Simulation summary

Formula	Space group	Case	Functional	Result
Ag3 Ba1 Ga2	C2/m, No. 12	-	r2SCAN	energy above hull (E_hull) 58 meV per atom; cohesive energy Ec 2.96 eV atom⁻¹; total DOS at the Fermi energy 0.49 per eV per atom; unrenormalized Sommerfeld coefficient γ0 6.96 mJ/(mol K²); mass density 7.31 g/cm^3
Co1 Ni4	R-3m, No. 166	-	r2SCAN+DMFT at 600 K with a fixed double counting	magnetic-ion PDOS normalized to the total DOS at the poorer DMFT gap edge (0 when the gap is absent or determined by a wide band) 0.00 %; electronic heat capacity coefficient by DMFT 64.5 mJ/(mol K²)
LaRhSi2	P21/m	(100) surface, 8.8 Å film	PBEsol+DMFT	Sommerfeld coefficient γ 5.416 mJ/(mol K²)
As1 Mg3 Rh3	R-3m, No. 166	-	r2SCAN	energy above hull (E_hull) 87 meV per atom; cohesive energy Ec 4.01 eV atom⁻¹; total DOS at the Fermi energy 0.42 per eV per atom; unrenormalized Sommerfeld coefficient γ0 6.93 mJ/(mol K²); mass density 6.76 g/cm^3